Simulation summary

Crystal, Space group, System, Functional, Remark, Result
Cs2ZnZr2F12·6H2O, "P21/c, #14", -, DFT (r2SCAN), -, E_above_hull 0.0 meV atom⁻¹; crystal binding energy relative to isolated atoms 4.30 eV per atom; theoretical density 3.30 g/cm3
SnS2, I41/amd, "Na substituting for Sn, 1 in 8", DFT (r2SCAN), "doubtful: the k-mesh, or the interpolation on it, may be too coarse", total spin magnetic moment of the cell 0.333 Bohr magnetons; maximum site-projected spin moment 0.084 Bohr magnetons
Li4Ca4Sb3As, "P-62m, #189", -, hybrid DFT (HSE06), -, calculated band gap 1.71 eV
Sc3InN0.25C0.75, "Pm-3m, #221", substitutionally disordered alloy, DFT (r2SCAN), -, mean nearest-neighbour Sc–N distance 2.25 Å; mean nearest-neighbour Sc–C distance 2.26 Å
rhombohedral nickel subsulfide (10-11)/cubic calcium selenide (100) stack, -, -, r2SCAN+rVV10 with HSE06 band edges, this method failed a lab check: a barrier's change between two metals on one substrate, Schottky barrier to the conduction band 1.29 eV; Schottky barrier to the valence band 1.55 eV
ScNi6In6, "P6/mmm, #191", -, DFT (r2SCAN), -, bulk modulus K 123 GPa
Hg4Te2SeS, "I-42m, #121", -, r2SCAN+rVV10, -, Hg 5d PDOS per atom integrated over occupied states 10; centre of gravity of the occupied Hg 5d states with respect to the Fermi energy -6.91 eV; Te 5s PDOS per atom integrated over occupied states 1.9; centre of gravity of the occupied Te 5s states with respect to the Fermi energy -11.26 eV; Te 5p PDOS per atom integrated over occupied states 4.8; centre of gravity of the occupied Te 5p states with respect to the Fermi energy -2.38 eV
Na2Ni3O5, P-1, -, r2SCAN+U, -, atomic volume 9.6 Å³ per atom
Gd3InO6, "Ia-3, #206", -, hybrid DFT (HSE06), -, "calculated smallest direct band-gap energy Eg,dir 3.71 eV; calculated band gap in the presence of spin-orbit coupling 3.61 eV"
Ta2VCrCo2, "C2/m, #12", -, DFT (r2SCAN), -, minimum optical phonon frequency ω_min at the Γ point (imaginary modes negative) 96.46 cm⁻¹
NiAs-type MgSe, "P63/mmc, #194", n-type conduction, r2SCAN+SOC, -, maximum PF/τ at 300 K 16 ×10¹⁰ W/(m K² s); maximum PF/τ at 600 K 53 ×10¹⁰ W/(m K² s); maximum PF/τ at 900 K 97 ×10¹⁰ W/(m K² s)
BaGe3, "P63/mmc, #194", -, r2SCAN+rVV10, -, rigidity modulus 20 GPa; modulus of elasticity in tension 51 GPa
LaPdSb2, "P4/nmm, #129", "neutral Pd vacancy (V_Pd), palladium chemical potential at its upper limit", r2SCAN+rVV10, -, formation energy before relaxation 1.07 eV; variation of the total magnetic moment 0.0 Bohr magnetons
Mn2Ga3, P4/m, spins alternating (001) planes, DFT (PBEsol), -, length of lattice vector a 6.057 Å; c 3.691 Å; theoretical density 7.823 g/cm3; average nearest-neighbour interatomic distance 2.584 Å
CaMg8Ga4, "I4/mmm, #139", -, DFT (r2SCAN), -, average Bader volume of Ca 16.7 Å^3; average Bader volume of Mg 10.2 Å^3; average Bader volume of Ga 40.8 Å^3
CsAgO, "I4/mmm, #139", "C incorporated on the O sublattice (C_O), defect formation energy minimized over growth conditions", r2SCAN+rVV10 with HSE06 band edges, -, E_form at the VBM (q = +2) 6.44 eV; E_form at the VBM (q = +1) 7.04 eV; E_form at the VBM (q = 0) 8.79 eV; E_form at the VBM (q = -1) 11.11 eV
chalcopyrite Ga0.5Al0.5As, -, 600 K, DFT (r2SCAN), -, frequency at 50% cumulative lattice thermal conductivity 44 cm⁻¹; frequency at 90% cumulative lattice thermal conductivity 115 cm⁻¹
Au2InGaO6, "C2/c, #15", -, DFT (r2SCAN), -, maximum phonon frequency 768 cm⁻¹; highest zone-centre LO frequency 760 cm⁻¹; centroid of the phonon DOS 348 cm⁻¹; Debye characteristic temperature from the first moment of the phonon spectrum 668 K; max. phononic bandgap width 7 cm⁻¹; phonon zero-point energy EZP 64.8 meV atom⁻¹
Co19Si8B4, "C2, #5", -, DFT (r2SCAN), -, largest atomic magnetic moment 1.11 Bohr magnetons; Js 0.61 T; magnitude of the spin polarisation of the Fermi-level density of states 5 %; min(E_non-FM) − EFM 23 meV per magnetic atom
Ba2TcH7, Cm, +4.5% shear strain between [001] and [010], DFT (PBEsol), doubtful: the cell may not be fully relaxed; without LO-TO splitting, highest-frequency Γ mode without LO–TO splitting 1939 cm⁻¹
K2Ce2PuS6, "C2/m, #12", -, r2SCAN+rVV10, -, Ce spin moment magnitude (with SOC) 0.67 Bohr magnetons; Pu spin moment magnitude (with SOC) 4.33 Bohr magnetons; total spin moment M_spin with spin–orbit coupling (SOC) 5.81 μB per formula unit
Ti2Se3, C2/m, -, DFT (r2SCAN), -, minimum Ti–Se interatomic distance 2.52 Å
NbMoC, "Fdd2, #43", (101)-oriented surface, the study of adsorption in HSE06+D4 (starting from r2SCAN's structures), on one of two sides that nearly tie, E_ads(H) from HSE06+D4 -1.07 eV; E_ads(Cl) from HSE06+D4 -2.55 eV; E_ads(H) − E_ads(Cl) (HSE06+D4) 1.48 eV
TbIrIn, "P-62m, #189", -, DFT (r2SCAN), -, In 5p PDOS per atom integrated over occupied states 2.1; centre of gravity of the occupied In 5p states with respect to the Fermi energy -2.98 eV
ScCuS2, P-421m, -, DFT (PBEsol), -, formation energy from the elements -1.33 eV per atom
LaNi2BiAs, P4/nmm, -, DFT (r2SCAN), -, "free-carrier plasma frequency 3.55 eV; rms band velocity at the Fermi level 5.04 ×10⁵ m/s; bulk resistivity × electron mean free path 20.6 ×10⁻¹⁶ Ω m²; lowest plasma frequency ωp 2.51 eV; ωp,max 3.97 eV; resistivity–mean free path product along the best axis 16.2 ×10⁻¹⁶ Ω m²"
TiNbSi2Sb2, P4mm, -, DFT (r2SCAN), -, electronic density of states at the Fermi level N(EF) 0.31 per eV per atom
Mg3MoP4, "Pmn21, #31", -, DFT (PBEsol), doubtful, reciprocal of the direction-averaged inverse hole effective mass 0.750 m0
HfCoAs, "Pnma, #62", -, HSE06+SOC, -, Seebeck coefficient Sc of the undoped material at 300 K -117 μV/K; Seebeck coefficient Sc of the undoped material at 600 K -101 μV/K; Seebeck coefficient Sc of the undoped material at 900 K -84 μV/K
SrPbSiO4, "P212121, #19", -, DFT (r2SCAN), -, electron effective mass mn* (density of states) 4.8 m0; conduction band effective density of states Nc at 300 K 2.6e+20 cm⁻³; energy separation to the next conduction band 0.00 eV; effective mass of a hole (m*h) 2.7 m0; mdh* 6.0 m0; Nv at 300 K 3.7e+20 cm⁻³
ScZrGe, "I4/mmm, #139", -, DFT (r2SCAN), -, unscreened Drude plasma energy 2.82 eV; minimum unscreened plasma energy over polarizations 2.10 eV; first (lowest) plasmon energy 16.07 eV; αs (opaque sample) 49 %; daylight transmittance of a 10 nm film 22 %; hyperbolic spectral bandwidth Δ(ħω) 0.00 eV
LiCaN, P42/mmc, -, HLE16, -, average electron effective mass 0.41 m0